crystal	symmetry	functional	formation enthalpy [eV per atom]
SrMn6PdO12	Immm	DFT-r2SCAN	-1.97
Hg2ZnTe3	I-4m2	DFT-PBEsol	-0.21
FeScNbO6	P1	r2SCAN+U	-2.63
TiHfCO	P4/mmm	DFT (LDA)	-1.92
Cs2CoH7	P-42m	DFT-r2SCAN	-0.16
PdSO4	C2/c	DFT-HSE06	-1.07
Ag2SbAsS4	P1	r2SCAN+rVV10	-0.20
CuHgS2	I-42d	DFT-r2SCAN	-0.21